Computed values

| formula | symmetry | functional | result |
|---|---|---|---|
| Mg₂InNbO₆ | R3 | DFT-r2SCAN | refractive indices for light polarised (across c) 2.056; refractive indices for light polarised (along c) 2.023 |
| BiScO₃ | R3c | DFT-r2SCAN | refractive indices for light polarised (across c) 2.354; refractive indices for light polarised (along c) 2.284 |
| K₂SrCdSb₂ | Pmc2₁ | DFT-r2SCAN | refractive indices for light polarised (along a) 3.066; refractive indices for light polarised (along b) 2.698; refractive indices for light polarised (along c) 3.029 |